First-principles data

orthorhombic Zn3Ti2Si in Cmcm, #63
functional: PBEsol
total magnetic moment: 0.00 μB per formula unit

triclinic RuLaCa2O6 in P-1, #2
functional: r2SCAN+SOC
remark: not the ground state
magnetic moment: 2.99 μB/formula unit

NiTeO4 in P21/c
functional: r2SCAN+U
total spin moment: 0.00 μB per formula unit

trigonal CdAgTeI in P3m1, #156
functional: r2SCAN+rVV10
total magnetic moment per formula unit: 0.00 μB

tetragonal YSm3O4Br4 in I4mm, #107
functional: PBEsol
remark: another spin order may be lower
total spin moment: 15.0 μB/formula unit

hexagonal MnMgGe3O8 in P6_3mc, #186
functional: r2SCAN+U
magnetic moment: 0.00 μB per formula unit

ZnBeTe2 in P-4m2
functional: r2SCAN+rVV10
total magnetic moment: 0.00 μB/formula unit

rhombohedral Co11Zr2 in R-3m, #166
functional: PBE
net magnetic moment: 14.50 μB per formula unit

MgNi3B2 in Cccm
functional: r2SCAN
magnetic moment: 0.00 μB per formula unit

cubic PdBaH3 in Pm-3m, #221
functional: PBEsol
total magnetic moment per formula unit: 0.00 μB

tetragonal Sc2C3 in I4/mmm, #139
functional: r2SCAN
magnetic moment per formula unit: 0.00 μB

tetragonal SnAu2Ba5 in I4/mcm, #140
functional: r2SCAN
M_tot: 0.28 μB per formula unit

YTi2Si2 in I4/mmm
functional: PBE
M_tot: 0.00 μB per formula unit

grumiplucite (Bi2HgS4) in C2/m
functional: r2SCAN+rVV10
total magnetic moment per formula unit: 0.00 Bohr magnetons

hexagonal ScAgSe2 in P6_3mc, #186
functional: r2SCAN+rVV10
total spin moment per formula unit: 0.00 μB

H2Mn2O3 in P-3m1
functional: rev-vdW-DF2
remark: not the ground state
magnetic moment: 9.98 μB/formula unit